Simulation summary

r²SCAN run on SrCrThN4 (space group P21/m) finished: mean Bader basin volume (Sr) = 18.4 Å³, mean Bader basin volume (Cr) = 7.4 Å³, mean Bader basin volume (Th) = 18.4 Å³, mean Bader basin volume (N) = 16.6 Å³
r²SCAN run on Ba3Ag4Ga4 intermetallic (space group #71) finished: mean Bader basin volume (Ba) = 28.4 Å³, mean Bader basin volume (Ag) = 27.9 Å³, mean Bader basin volume (Ga) = 24.4 Å³